Computed values

We ran r2SCAN on Zr4Pt4SiGe3 (Pm) and found that its bulk modulus B$_{0}$ is 184 GPa.